DFT results

InGaScAlO6 [Cm]
functional: MACE-MPA-0 (machine-learned potential)
cell volume V (20 atoms): 243.7 Å³

CdHgS2 [R3m, rhombohedral]
functional: WC
cell volume V (hexagonal axes, 12 atoms): 297.5 Å³

Sc3SnTe2 [Immm, orthorhombic]
functional: PET-OMAD-S (machine-learned potential)
cell volume V (Z = 2): 294.6 Å³
volume per atom: 24.55 Å³

rock salt ScSb [Fm-3m, cubic]
functional: PBEsol
cell volume V (Z = 4): 196.0 Å³
volume per atom: 24.50 Å³

La2FeGaO6 [P21/c, monoclinic]
functional: r2SCAN+U
cell volume V: 240.6 Å³
number of atoms in the cell: 20
volume per atom: 12.03 Å³

Pt6Cu5Au [Immm, orthorhombic]
functional: r²SCAN
cell volume V: 335.5 Å³
number of formula units Z: 2

BiTaO4 [Cmc21, orthorhombic]
functional: HSE06
cell volume V: 336.5 Å³
number of atoms in the cell: 24

NpN [Fm-3m, cubic]
functional: LDA
cell volume V (8 atoms): 107.6 Å³

SnGeS4 [P-421m]
functional: MACE-MPA-0+D3(BJ) (machine-learned potential)
cell volume V: 255.3 Å³
number of atoms in the cell: 12

Ba2HfPtO6 [Fm-3m, cubic]
functional: PBEsol
cell volume V: 538.9 Å³
number of atoms in the cell: 40

In3BP4 [R3m, rhombohedral]
functional: PBEsol
cell volume V (hexagonal axes): 525.4 Å³
number of atoms in the cell: 24
volume per atom: 21.89 Å³

Ba3W2N6 [I4/mmm, tetragonal]
functional: SevenNet-l3i5 (machine-learned potential)
cell volume V (22 atoms): 382.1 Å³